Computed values

At the DFT-r2SCAN level, Pt(i) diffusion in ZnO (q = 0) shows an energy barrier for migration within the (0 0 1) plane of 1.29 eV and an upper limit on E_mig for 3D diffusion of 1.34 eV. According to DFT-r2SCAN, Ti migration by the interstitial mechanism in SnO (P4/nmm) (tetragonal, charge +2) (remark: r2SCAN's barrier changed by +0.40 eV from the smaller supercell to the larger, so it may not be converged in the cell's size) has an energy barrier for migration within the (0 0 1) plane of 2.30 eV. According to DFT-HSE06, Pt(i) diffusion in θ-Al2O3 (C2/m) (q = 0) has a migration barrier height along [0 1 0] of 0.95 eV. At the DFT-r2SCAN level, F(i) diffusion in ordered zinc-blende SiGe (q = +1) (remark: At the lowest form or the saddle a carrier is only weakly bound, and spreads over much of the supercell; not checked against measurements) shows an E_mig for diffusion in three dimensions of 1.07 eV. At the HSE06 on a learned potential's paths level, Al(i) diffusion in GaAlN2 (P3m1) (ion charge: 3, path: the easiest) shows a diffusion energy barrier of 1.26 eV. At the DFT-r2SCAN level, Si(i) diffusion in rhombohedral LiTaO3 (R3c) (q = +4) shows a barrier to long-range migration in three dimensions of 2.49 eV. According to r2SCAN on a learned potential's paths, Al vacancy diffusion in AlTaO4 (Pbcn) (ion charge: 3, path: the easiest) has a diffusion energy barrier of 1.79 eV. According to r2SCAN+U on a learned potential's paths, Ca migration by the vacancy mechanism in CaV4O9 (P4/n) (charge: 2, path: the easiest) has a diffusion energy barrier of 4.35 eV. According to HSE06 on a learned potential's paths, P migration by the interstitial mechanism in monoclinic GeP (C2/m) (path: the easiest) has a diffusion energy barrier of 0.40 eV. At the DFT-HSE06 level, Br(i) diffusion in hexagonal BN (P63/mmc) (q = +1) shows an energy barrier for migration within the (0 0 1) plane of 0.19 eV. According to DFT-r2SCAN, Cu migration by the interstitial mechanism in Y2O3 (Ia-3) (bixbyite, charge +1) (remark: The test that the top is a first-order saddle didn't settle) has a barrier to long-range migration in three dimensions of 0.83 eV. At the RPA+ on HSE06's orbitals level, Cl(i) diffusion in Ge (q = +1) (remark: The program warned of gap_may_close; not checked against measurements) shows an E_mig for diffusion in three dimensions of 1.80 eV. At the DFT-r2SCAN level, W(i) diffusion in monoclinic ZrO2 (P21/c) (q = +2) shows a migration barrier height along [1 0 1] of 3.08 eV and an upper limit on E_mig for 3D diffusion of 3.19 eV. At the RPA+ on HSE06's orbitals level, Ag(i) diffusion in 4H-SiC (q = +1) (remark: this method missed its lab check) shows a (0 0 1) in-plane migration barrier of 0.53 eV. According to DFT-HSE06, P(i) diffusion in zinc-blende BAs (F-43m) (q = +1) has a barrier to long-range migration in three dimensions of 1.33 eV. At the RPA+ on r2SCAN's orbitals level, Mg migration by the interstitial mechanism in Si3N4 (β-phase, charge +2) (remark: this method missed its lab check) shows an E_mig for diffusion along [0 0 1] of 0.10 eV. At the DFT-HSE06 level, migration of the N(O)–Vac(O) pair in rutile GeO2 (q = +1) (remark: this method missed its lab check) shows an E_mig for diffusion in three dimensions of 2.63 eV. At the DFT-HSE06 level, H(i) diffusion in zinc-blende ZnS (F-43m) (q = +1) shows a barrier to long-range migration in three dimensions of 0.64 eV. According to HSE06 on a learned potential's paths, Ag migration by the interstitial mechanism in AgAlTe2 (I-42d) (charge: 1, path: the easiest) has a diffusion energy barrier of 0.18 eV. At the DFT-r2SCAN level, Na migration by the interstitial mechanism in La2O3 (hexagonal, charge +1) (remark: this method missed its lab check) shows a (0 0 1) in-plane migration barrier of 1.58 eV. According to RPA+ on HSE06's orbitals, Sb migration by the interstitial mechanism in In2O3 (bixbyite, charge +3) (remark: In r2SCAN a form with the displaced host atom further from the guest, or the host further rearranged, lies up to 0.4 eV below the lowest compact form; this method missed its lab check) has an E_mig for diffusion in three dimensions of 1.33 eV. At the DFT-HSE06 level, migration of the S(O)–Vac(O) pair in β-Ga2O3 (q = 0) (remark: this method missed its lab check) shows an E_mig for diffusion along [0 1 0] of 3.55 eV. At the DFT-HSE06 level, Ag migration by the interstitial mechanism in BeO (P63mc) (wurtzite, charge 0, unpaired electrons: 1) shows an energy barrier for migration within the (0 0 1) plane of 1.54 eV. At the RPA+ on HSE06's orbitals level, migration of the La(Ti)–Vac(Ti) pair in anatase TiO2 (q = -5) (remark: this method missed its lab check) shows an E_mig for diffusion along [1 0 0] of 2.27 eV.